DFT results

Calculations on Ta2FeZn (P4/mmm) with MACE-MPA-0 (machine-learned potential) yield a unit cell volume (Z = 1) of 60.64 Å³.